Task: estimate the PBEsol+DMFT result for hexagonal VSe$_{2}$ (P6$_{3}$/mmc, hexagonal).
Answer: electronic heat capacity coefficient γ 12.795 mJ/(mol K²)

Q: What does PBEsol+DMFT give for the (010) surface of Hf2NiP (P21/m) (5.3 Å film)?
A: The electronic heat capacity coefficient γ is 12.776 mJ/(mol K²).

Task: estimate the PBEsol+DMFT result for tetragonal Pt$_{5}$Ni$_{4}$Cu(110) surface (P4/mmm, tetragonal) (3.8-Å-thick slab).
Answer: electronic heat capacity coefficient γ 115.6 mJ/(mol K²)

Task: estimate the PBEsol+DMFT result for CdI2-type TiTe$_{2}$.
Answer: electronic heat capacity coefficient γ 3.768 mJ/(mol K²)

Q: What does PBEsol+DMFT give for TiCo5 (Cm)?
A: The electronic heat capacity coefficient γ is 53.646 mJ/(mol K²).

Task: estimate the PBEsol+DMFT result for cubic MgPtNiIn (F$\bar{4}$3m, cubic) (8 GPa).
Answer: electronic heat capacity coefficient γ 5.272 mJ/(mol K²)

Q: What does PBEsol+DMFT give for TaMo3Se6Te2 (Cm) (-2% uniaxial strain along [100])?
A: The electronic heat capacity coefficient γ is 12.06 mJ/(mol K²).

Task: estimate the PBEsol+DMFT result for cubic Ba$_{2}$PtNiS$_{6}$ (Fm$\bar{3}$m, cubic) (1 GPa).
Answer: electronic heat capacity coefficient γ 27.66 mJ/(mol K²)

Q: What does PBEsol+DMFT give for tetragonal Y$_{3}$Rh$_{2}$Au (P4/mmm, tetragonal)?
A: The electronic heat capacity coefficient γ is 7.368 mJ/(mol K²).

Task: estimate the PBEsol+DMFT result for orthorhombic MoSi$_{2}$C$_{3}$ (Imm2, orthorhombic).
Answer: electronic heat capacity coefficient γ 9.930 mJ/(mol K²)

Task: estimate the PBEsol+DMFT result for monoclinic Co$_{3}$NiAl$_{2}$ (Cm, monoclinic).
Answer: electronic heat capacity coefficient γ 41.766 mJ/(mol K²)

Q: What does PBEsol+DMFT give for trigonal CoAg$_{4}$Cu$_{3}$ (P3m1, trigonal) (-1.5% biaxial strain parallel to (10$\bar{1}$0))?
A: The electronic heat capacity coefficient γ is 75.792 mJ/(mol K²).